{"compound": "BaScSi", "space_group": "P4/nmm", "system": "(100) surface, 9.5 Å film", "method": "TM", "remark": "doubtful: it includes the strain energy of another functional's geometry", "surface formation energy [J/m^2]": 1.0}